First-principles data

Within GGA-PBEsol, neutral Vac_Mg (site 1 of 3) in Mg6CuGaO8 (P4/mmm) (32-atom simulation cell, with respect to the elemental phases) is found to have a ΔE_f of 4.2 eV.
Hf4CuP (P4/mcc) was studied in r²SCAN, where its mean Bader atomic volume of hafnium equals 17.8 Å^3, its mean Bader atomic volume of copper equals 18.0 Å^3 and its mean Bader atomic volume of phosphorus equals 19.3 Å^3.
Within HSE, S on Hg's site in MgHg3S4 (P-43m) is found to have a (+/0) donor level above the valence band of 0.76 eV and a (+/0) donor level below the conduction band of 0.61 eV.
Within r²SCAN+rVV10, K3AcSc2Te6 (C2/m) is found to have an EFG tensor eigenvalue V_zz for Sc of -0.091 ×10²¹ V/m², an EFG asymmetry (Sc) of 0.99, an absolute value of the nuclear quadrupole coupling constant of scandium of 0.484 MHz, a highest-frequency Sc NQR line of 0.093 MHz, an EFG tensor eigenvalue V_zz for Ac of 7.70 ×10²¹ V/m² and an EFG asymmetry (Ac) of 0.08.
Within r²SCAN, amorphous Si0.74Zn0.26O1.74 (remark: a learned potential made the glass) is found to have a static k value of 5.166.
Within r²SCAN, LaMgAuP2 (P3m1) is found to have an electron band mass of 0.50 m₀.
Y2Ag2Te3Se (Cm) was studied in r²SCAN+rVV10, where its m_e* along c equals 0.41 m₀, its electron effective mass m_e* along the b direction equals 0.60 m₀ and its electron mass parallel to the a-axis equals 3.1 m₀.
Within rev-vdW-DF2, Li2In2SiSe6 (Cc) is found to have a formation energy per atom of -0.7 eV atom⁻¹.
Within GGA-PBEsol, a (010)-oriented surface of IrPd2BiSbTe (Pnma) is found to have a surface energy σ of 0.9 J/m2.
Within r²SCAN, CaFe2O4-type BaGd2O4 is found to have a mean atomic volume of 16 Å^3/atom.
Within r²SCAN, Co8Cu (I4/mmm) is found to have a hyperbolic window width of 0.00 eV and an average interband dielectric loss factor ε″ over the 800–2500 nm band of 34.
Within r²SCAN shifted to the HSE06 gap, CsZnAcF6 (Imma) is found to have a static refractive index n(0) of 1.50, a high-frequency relative permittivity of 2.24, a RI at 589 nm of 1.51, a zero-frequency electronic birefringence Δn(0) of 0.008, a birefringence (λ = 589 nm) of 0.008 and a constringence of 92.
C12H18Br4 (Cc) was studied in r²SCAN+rVV10, where its mean Bader effective charge Q_B of C equals 0.00 e, its mean Bader effective charge Q_B of H equals 0.04 e and its mean Bader effective charge Q_B of Br equals -0.18 e.
A (001)-oriented surface of tetragonal strontium magnesium molybdate (top layer Sr2O2, then MgMoO4, from the bulk band edges) was studied in r²SCAN, where its E_vac − E_VBM equals 4.7 eV.
A (001)-oriented surface of NaGaP (C2/m) was studied in r²SCAN, where its E_vac − E_VBM equals 2.8 eV.
BaSrS2 (P63/mmc) was studied in r²SCAN+rVV10, where its Pugh's ratio B/G equals 1.72, its longitudinal sound velocity equals 4.64 km/s, its transverse wave speed c_T equals 2.66 km/s, its Debye velocity equals 2.95 km/s, its θ_D equals 284 K and its theoretical minimum κ_L equals 0.58 W/(m K).